DFT results

Sr2IrNiO6 (I4/m, #87) | vdW-DF2 (remark: other calculations of this phase find no net moment) | total magnetic moment: 4.90 μB per formula unit
Hf3Se2S7 (P-1, #2) | HSE06+D3 | magnetic moment per formula unit: 0.00 μB
LiOsWO6 (Pbcn, #60) | r²SCAN+rVV10 | magnetic moment per formula unit: 3.00 μB
strontium manganite (SrMnO3) (C2/c, #15) | r²SCAN+U | net moment: 0.00 μB/formula unit
CeNiRhSi2 (P4/nmm, #129) | DFT (r2SCAN) | total spin moment: 0.00 μB per formula unit
Cs5Cd2Tl10 (C2/m) | r²SCAN+rVV10 | magnetic moment: 0.00 μB/formula unit
GeAsTe (R-3m, #166) | r²SCAN+D4 | total spin moment per formula unit: 0.00 μB
SrMgCu10 (Pmmm) | DFT (r2SCAN) | net magnetic moment: 0.00 μB/formula unit
rock-salt TaC (Fm-3m) | DFT (r2SCAN) | total magnetic moment: 0.00 μB per formula unit
Sr4MgFe3O12 (Im-3m, #229) | DFT (r2SCAN) | magnetic moment: 10.26 μB per formula unit
Sr2NiAl3O8 (P2_1, #4) | DFT (r2SCAN) (remark: another spin order may be lower) | net moment: 3.00 μB/formula unit
PbCdS2 (R-3m, #166) | r²SCAN+rVV10 | total magnetic moment: 0.00 μB per formula unit
MnMoBr6 (R-3) | r²SCAN+U+rVV10 | magnetic moment per formula unit: 7.00 μB
Er2V2O7 (Fd-3m) | DFT (r2SCAN) (remark: 4f moments left out) | total magnetic moment: 2.00 μB/formula unit
Ti2Ta3Nb4WS16 (P-6m2, #187) | r²SCAN+rVV10 (remark: the magnetic order is undecided) | magnetic moment: 1.50 μB/formula unit
Zr2Ni2In (P42/mnm) | DFT (r2SCAN) | net moment per formula unit: 0.00 μB
FrLiAl4Sb2Te4 (I-4m2, #119) | r²SCAN+D4 | magnetic moment: 0.00 μB per formula unit
FeIr3 (Pm-3m) | DFT-PBEsol (remark: not the ground state) | total magnetic moment per formula unit: 2.62 μB
Mn4Fe2GeSi (P-4m2, #115) | DFT (r2SCAN) (remark: doubtful) | magnetic moment: 3.98 μB/formula unit
SiAs2S5 (C2, #5) | r²SCAN+rVV10 | total magnetic moment per formula unit: 0.00 μ_B
WMo2Co2 (I4mm, #107) | LAK (remark: another spin order may be lower) | net moment per formula unit: 2.26 μB
MoSi2-type Ti2Zn (I4/mmm, #139) | DFT-PBE | total magnetic moment: 0.00 μB per formula unit
magnesium ferrite (MgFe2O4) (Imma, #74) | r²SCAN+U | total spin moment: 0.00 μB per formula unit
Hf2Co4P3 (P-62m) | DFT (r2SCAN) | total spin moment per formula unit: 0.52 μB